According to r2SCAN+rVV10 with HSE06 band edges, P213 CoSi(110) on R3c Ag3AsS3(11-20) (remark: this method failed a lab check: a barrier's change between two metals on one substrate) has an electron barrier of 0.910 eV and a hole barrier of 0.866 eV.